{"formula": "cubic V₂Pt₆B", "sg": "Fm3̄m", "xc": "SevenNet-l3i5 (machine-learned potential)", "volume of the conventional unit cell (Z = 4) [Å³]": 532.1}
{"formula": "K2CaNpTe4", "sg": "P2/m", "xc": "r²SCAN+rVV10", "volume of the conventional unit cell (8 atoms) [Å³]": 287.4}